{"formula": "AuYOSe", "sg": "P4/nmm, No. 129", "xc": "MACE-MPA-0 (machine-learned potential)", "unit cell volume [Å³]": 152.4, "number of atoms in the cell": 8, "volume per atom [Å³]": 19.05}
{"formula": "rubidium potassium oxide RbKO6", "sg": "C2/m, No. 12", "xc": "r2SCAN meta-GGA", "unit-cell volume [Å³]": 270.7, "number of formula units Z": 2}
{"formula": "Lu3MgH6", "sg": "P-3m1", "xc": "r2SCAN meta-GGA", "unit-cell volume [Å³]": 236.0, "number of atoms in the cell": 20, "volume per atom [Å³]": 11.80}
{"formula": "lithium bismuth fluoride Li3BiF6", "sg": "P21/m, No. 11", "xc": "r2SCAN meta-GGA", "unit-cell volume [Å³]": 222.2, "number of formula units Z": 2, "volume per atom [Å³]": 11.11}
{"formula": "Ru3GaAs2", "sg": "P212121", "xc": "r2SCAN+rVV10", "cell volume V [Å³]": 350.4, "number of formula units Z": 4, "volume per atom [Å³]": 14.60}
{"formula": "hafnium zirconium oxide HfZrO", "sg": "P3m1, No. 156", "xc": "r2SCAN meta-GGA", "cell volume V [Å³]": 46.89, "number of formula units Z": 1}
{"formula": "Ga5N2PSb2", "sg": "R3m, No. 160", "xc": "r2SCAN meta-GGA", "unit-cell volume (hexagonal axes) [Å³]": 588.6, "number of formula units Z": 3}
{"formula": "Ga4P3As", "sg": "Pm, No. 6", "xc": "DFT (PBEsol)", "volume of the unit cell [Å³]": 165.4, "number of formula units Z": 1}
{"formula": "magnesium calcium zinc oxide MgCaZn3O5", "sg": "Imm2, No. 44", "xc": "HISS", "volume of the conventional unit cell (20 atoms) [Å³]": 253.8, "volume per atom [Å³]": 12.69}
{"formula": "lead magnesium selenide PbMgSe2", "sg": "Pmmn, No. 59", "xc": "rev-vdW-DF2", "unit-cell volume [Å³]": 232.6, "number of formula units Z": 2}
{"formula": "magnesium titanium chromium oxide MgTiCrO5", "sg": "P-1, No. 2", "xc": "PBE+U", "cell volume (16 atoms) [Å³]": 205.1}
{"formula": "intermetallic MgTiZn2", "sg": "Fm-3m, No. 225", "xc": "MACE-MPA-0 (machine-learned potential)", "cell volume (16 atoms) [Å³]": 253.3, "volume per atom [Å³]": 15.83}
{"formula": "Ba3NiO4", "sg": "R-3c", "xc": "HSE06 hybrid DFT", "unit cell volume (hexagonal axes, Z = 6) [Å³]": 884.8}
{"formula": "manganese selenide Mn3Se4", "sg": "P63/m, No. 176", "xc": "DFT (PBEsol)", "volume of the unit cell (Z = 2) [Å³]": 263.3}
{"formula": "Nd3SiN", "sg": "Pm-3m", "xc": "HISS", "remark": "doubtful: the cells may be in different spin or electronic states, so their differences needn't come from the stated change", "unit-cell volume [Å³]": 114.8, "number of formula units Z": 1, "volume per atom [Å³]": 22.95}
{"formula": "TlCsTeSe2", "sg": "C2/m, No. 12", "xc": "DFT (PBEsol)", "cell volume (Z = 4) [Å³]": 695.6, "volume per atom [Å³]": 34.78}
{"formula": "W2S3Te", "sg": "P3m1, No. 156", "xc": "rVV10", "unit cell volume [Å³]": 122.1, "number of formula units Z": 1}
{"formula": "yttrium scandium aluminum nitride Y2Sc2AlN5", "sg": "R3m, No. 160", "xc": "PET-OMat-S (machine-learned potential)", "unit cell volume (hexagonal axes, Z = 3) [Å³]": 365.0}
{"formula": "Be4CaCN2", "sg": "Amm2, No. 38", "xc": "r2SCAN meta-GGA", "volume of the unit cell (Z = 2) [Å³]": 134.4, "volume per atom [Å³]": 8.400}
{"formula": "HfSn5Se12", "sg": "C2", "xc": "DFT (PBEsol)", "volume of the unit cell [Å³]": 1189, "number of formula units Z": 2}
{"formula": "Mg4SSeTe2", "sg": "R3m, No. 160", "xc": "MACE-MPA-0 (machine-learned potential)", "volume of the unit cell (hexagonal axes) [Å³]": 711.7, "number of formula units Z": 3}
{"formula": "TiPt8", "sg": "I4/mmm", "xc": "MEAM (force field)", "cell volume V (Z = 2) [Å³]": 272.9}
{"formula": "Sn2Mn2S3Te", "sg": "Pm", "xc": "HSE06 hybrid DFT", "unit cell volume [Å³]": 218.5, "number of atoms in the cell": 8}
{"formula": "InScSi2O7", "sg": "C2, No. 5", "xc": "r2SCAN meta-GGA", "unit cell volume [Å³]": 258.7, "number of formula units Z": 2}